Computed values

lanthanum silicide (La5Si3) (space group P63/mcm), (10-12) slab by r2SCAN → work function Φ 2.90 eV